Formula	Symmetry	System	Theory	Remark	Result
Sc2Cu2Ge3	No. 63	-	r2SCAN	-	colour CIELAB (L*) 77; colour CIELAB (a*) -1; colour CIELAB (b*) 0.00; colour CIELAB (C*) 1
Fe2Rh3Pt2Ni	No. 25	same cell size and shape as Fe2Co3Pt2Ni	PBEsol	doubtful	density of states within about 0.2 eV of the Fermi level 1.366 states/eV per atom
Ba3Zn2Sn2	No. 12	-	r2SCAN	-	electrons per atom (filled shells, Sn 5p) 3.9; band centre from the Fermi level (filled shells, Sn 5p) -1.50 eV
normal spinel lithium tetrachlorozincate	-	negative charge carriers (e⁻)	HSE06 with spin–orbit coupling	-	Seebeck coefficient at 300 K (doping 1e+18 per cm³) -381 μV/K; Seebeck coefficient at 300 K (doping 1e+19 per cm³) -193 μV/K; Seebeck coefficient at 300 K (doping 1e+20 per cm³) -69 μV/K
MgTiPdPt	No. 216	-	r2SCAN	-	mean Bader charge (Mg) 1.60 e; mean Bader charge (Ti) 1.57 e; mean Bader charge (Pd) -1.19 e; mean Bader charge (Pt) -1.98 e
YSc5N6 (111)	No. 12	Sc2N2-terminated, with YScN2 beneath, from the bulk band edges	HSE06	-	surface ionization energy 3.9 eV
Ti6Ge2Si	No. 189	-	r2SCAN	-	field gradient Vzz (Ge) 8.18 ×10²¹ V/m²; field gradient's asymmetry (Ge) 0.00; quadrupole coupling size (Ge) 38.8 MHz; highest NQR line (Ge) 6.46 MHz; field gradient Vzz (Si) -1.61 ×10²¹ V/m²; field gradient's asymmetry (Si) 0.00
CaZnO2	No. 62	-	r2SCAN	-	quadrupole coupling size (Zn) 17.7 MHz; highest NQR line (Zn) 4.87 MHz
Ca2Sc2Si2O	No. 139	-	sX-LDA	-	calculated band gap 0.0 eV
amorphous Sr20Ti20O60 (at.%)	-	Li interstitial, arithmetic mean over sites	HSE06	this method failed its lab check; a learned potential made the glass; the carrier often lies away from the defect	transition level above valence band (+1/0) 3.96 eV; transition level below conduction band (+1/0) 0.85 eV
hafnium triselenide (HfSe3)	No. 63	(110)-oriented surface, Se-terminated, with Hf beneath	r2SCAN+rVV10	-	tensile surface stress averaged over directions 0.3 N/m
Sc3Bi2Sb	No. 71	-	r2SCAN+rVV10	-	electrons per atom (filled shells, Sb 5s) 1.6; band centre from the Fermi level (filled shells, Sb 5s) -9.52 eV; electrons per atom (filled shells, Sb 5p) 4.0; band centre from the Fermi level (filled shells, Sb 5p) -2.67 eV